Simulation summary

* As2Sb2SeS2Te3 in P-1: PBE+D3(BJ) cell volume (20 atoms) 525.4 Å³
* Li2CrSiO4 in P-42c: r2SCAN+U volume of the unit cell 158.2 Å³, number of formula units Z 2
* ZrSe3 in Cmcm: r2SCAN+rVV10 unit cell volume (16 atoms) 391.4 Å³, volume per atom 24.46 Å³
* SiTe2 in P41212: hybrid DFT (HSE06) (remark: doubtful: two programs disagree under PBEsol) volume of the conventional unit cell 408.7 Å³, number of atoms in the cell 12
* MnP-type nickel monosilicide in Pnma: hybrid DFT (HSE06) cell volume (8 atoms) 94.37 Å³
* ordered Hf0.5Ti0.5O2 in Cm: MACE-MPA-0 (machine-learned potential) unit cell volume (24 atoms) 326.7 Å³
* ordered Si0.5Ge0.125Sn0.375 in Cm: hybrid DFT (HSE06) unit cell volume 407.7 Å³, number of atoms in the cell 16
* Ba6ZrSnO2 in P4/mmm: PET-MAD-S 1.6 (machine-learned potential) conventional cell volume 332.1 Å³, number of formula units Z 1
* PdCrO4 in Pmn2_1: DFT (r2SCAN) unit cell volume (Z = 2) 118.8 Å³
* U2CN2 in P-3m1: DFT (r2SCAN) unit cell volume (5 atoms) 69.55 Å³
* Ag2BiTeI3 in Pm: r2SCAN+D4 conventional cell volume 248.2 Å³, number of formula units Z 1
* PtPoO4 in P2_1/c: r2SCAN+rVV10 unit cell volume 284.4 Å³, number of atoms in the cell 24